r2SCAN gives GaHgNaF₆ [#163] an energy above the hull (EAH) of 25 meV/atom, an E_coh per atom of 3.57 eV atom⁻¹, a density ρ of 5.50 g/cm^3 and a DFT+SOC formation energy of -2.492 eV atom⁻¹.
r2SCAN gives MnMgBaS₃ [#63] (at a temperature of 300 K) a third-order force as a percentage of the second-order force for classical thermal displacements of 20, a percent 4-phonon contribution to τ⁻¹ of heat-carrying phonons of 11 and a percentage contribution of tunneling to thermal conductivity of 12.
HSE06+SOC predicts that electrons in Ag₂Ba₂AsP [#187] has a S (300 K, doping 1e+18 cm⁻³) of -553 μV K⁻¹, a S (300 K, doping 1e+19 cm⁻³) of -358 μV K⁻¹, a S (300 K, doping 1e+20 cm⁻³) of -186 μV K⁻¹ and a S (300 K, doping 1e+21 cm⁻³) of -64 μV K⁻¹.
SevenNet-l3i5 (machine-learned potential) gives Bi substituting for Al in fluorite-type PtAl2 [Fm-3m] (1 in 16) an energy of substitution of 1.31 eV.
r2SCAN+rVV10 with HSE06 band edges predicts that Sn at the Bi position in tetradymite (Bi₂Te₂S) [#166] (remark: further charges may be stable) has a ZPL energy for electron capture by the 0 charge state of 0.47 eV, a relaxation energy for electron capture in charge state 0 of 0.22 eV, a mean phonon energy E_ph for capture of an electron by the 0 charge state of 18 meV, a lower bound on the Huang–Rhys factor S for electron capture in charge state 0 of 12.0 and a classical electron capture barrier ΔE_b (initial charge 0) of 0.07 eV.
r2SCAN+rVV10 shifted to the HSE06 gap gives PaKI₆ [#12] a RI (long-wavelength limit) of 2.05, an electronic part of the relative permittivity (ε_el) of 4.20, an index of refraction at 589 nm of 2.22, a birefringence in the long-wavelength limit of 0.027, a Δn at 589 nm of 0.045 and a direct absorption onset at α = 1 μm⁻¹ of 2.70 eV.
r2SCAN with HSE06 band edges gives Pm at the Ir position in Ir₂S₃ [#60] (in the growth regime where the defect forms most readily) a formation energy ΔE_f with the Fermi level at the center of the bandgap of 3.05 eV.
r2SCAN+SOC predicts that FeOCl [#59] has an orbital contribution to the Cl magnetic moment with spins oriented along the a axis of 0.003 μB.
r2SCAN+DMFT at 600 K with a fixed double counting predicts that Al₄ZnRh₄Co₃ [#123] (double counting: fixed, bands: r2scan, kelvin: 600) has a spectral weight on magnetic ions normalised to the total at the poorer edge of the DMFT energy gap, assigned 0 if there is no gap or a broad band sets it of 0.00 %.
r2SCAN gives Li4CdO3 [R-3m] a calculated VBM–CBM gap of 3.16 eV.
LAK predicts that Ag2YAsO4 [P2/m] (on the lattice of Na2YAsO4) has a density of electronic states g(E) within roughly 0.2 eV on either side of the Fermi level of 0.017 states/eV per atom.
r2SCAN gives the (10-11) surface of TmMn2 [P63/mmc] (ending in half a plane of Mn over Mn and TmMn) a WF of 3.45 eV.
r2SCAN predicts that PdY₂Si₃ [#69] has a R(450 nm) of 43 %, a R(550 nm) of 48 %, a R(633 nm) of 48 % and a R(650 nm) of 48 %.
r2SCAN predicts that Rb₂O₂ [#64] has an absolute value of the nuclear quadrupole coupling constant of oxygen of 18.4 MHz and a highest O NQR frequency of 5.51 MHz.
r2SCAN+rVV10 with HSE06 band edges predicts that YTaO₄(001) (P2/c) covered by AlGa₃N₄(010) (Cm) [wurtzite (11-20)] has a valence band discontinuity ΔE_v (positive if higher in AlGa₃N₄) of 1.36 eV and a conduction band discontinuity ΔE_c (positive if higher in AlGa₃N₄) of -0.54 eV.
r2SCAN+rVV10 gives LiBr(100) (Fm3̄m) on top of AgScSe₂(101̄4) (P3̄m1), coincidence cell 2 a work of separation per unit area of 0.472 J m⁻², a shortest nearest-neighbor distance across the interface of 2.46 Å and a dipole-induced potential shift at the interface of -0.350 eV.
HSE06 gives In₆IrRh₅ [#10] a calculated VBM–CBM gap of 0.00 eV.
PBEsol gives Cu₅Nb [#216] a frequency of the lowest Γ-point optical mode (negative values denote imaginary frequencies) of 84.56 1/cm.
r2SCAN predicts that RuAg₃F₇ [#8] has an energy above the hull (EAH) of 74 meV/atom, an E_coh per atom of 3.42 eV atom⁻¹ and a density ρ of 6.11 g/cm^3.
r2SCAN+rVV10 with HSE06 band edges gives As at the Ge position in GeSe₂ [#43] (Wyckoff site 16b, x = 0.12, y = 0.14, z = -0.02, growth conditions minimizing the defect formation energy) a defect formation energy of the +1 charge state for E_F at the valence band edge of -0.29 eV, a defect formation energy of the 0 charge state for E_F at the valence band edge of 0.97 eV and a defect formation energy of the -1 charge state for E_F at the valence band edge of 2.38 eV.
r2SCAN predicts that PdLa₄S₇ [#12] has a formation enthalpy of -2.09 eV atom⁻¹.
r2SCAN gives a neutral Ag vacancy in BaAgAuS2 [C2/m] (30-atom cell, from the pure elements) an E_form of 0.74 eV.
HSE06 gives C₂₆H₂₂N₆S₈ [#2] a calculated VBM–CBM gap of 0.00 eV.
HSE06 predicts that PdCsH₃ [#194] (remark: without LO-TO splitting) has a top zone-centre optical mode of 1450 1/cm.
r2SCAN gives SnNiS [#198] a lightness (L*) of 74, an a* of 1, a colour coordinate b* of -1 and a C* of 1.
r2SCAN gives Zn₄CuPt₃ [#139] a G of 63.4 GPa, an E-modulus of 170 GPa, a Poisson's ratio σ of 0.34, a density ρ of 13.7 g/cm^3, a bulk modulus of 179 GPa and a Ranganathan–Ostoja-Starzewski anisotropy index of 0.80.
PET-OMAD-S (machine-learned potential) gives ZnAg₂Au [#139] a frequency of the lowest Γ-point optical mode (negative values denote imaginary frequencies) of 93.20 1/cm.
r2SCAN+SOC gives GaCdON [#29] (remark: The undoped crystal's own electrons and holes change the coefficient by 10 μV/K or more up to 10¹⁸ per cm³ at 900 K, and the second set's often at heavier doping and lower temperature too. Those values hang on the gap, and on giving electrons and holes the same relaxation time. r2SCAN usually makes a gap too narrow. HSE06 gives these bands a gap of 1.64 eV) an intrinsic Seebeck coefficient along the a axis at 600 K of -541 μV K⁻¹, an intrinsic Seebeck coefficient along the a axis at 900 K of -354 μV K⁻¹, a thermoelectric power of the undoped crystal parallel to the b axis at 600 K of -692 μV K⁻¹, a thermoelectric power of the undoped crystal parallel to the b axis at 900 K of -479 μV K⁻¹, a Seebeck tensor component S_cc at 600 K without doping of -483 μV K⁻¹ and a Seebeck tensor component S_cc at 900 K without doping of -313 μV K⁻¹.
BLYP predicts that Cu₅PtSc₆ [#65] has a calculated VBM–CBM gap of 0.00 eV.
r2SCAN gives Bi₂Mg₂Ba [#164] a K_0 of 35 GPa.
r2SCAN predicts that TiGe [#62] has an interband imaginary permittivity ε″ at 3 eV of 11 and an interband imaginary permittivity ε″ at 5 eV of 14.
r2SCAN+rVV10 gives amorphous Ge26Se52S22 (remark: a learned potential made the glass; its conductivities tend to be high) a κ_min (Cahill-Pohl, 300 K) of 0.25 W/m-K, a Cahill–Pohl κ_min(T → ∞) of 0.26 W/m-K, a longitudinal sound velocity v_l of 2.16 km s⁻¹ and a transverse sound velocity v_t of 1.17 km s⁻¹.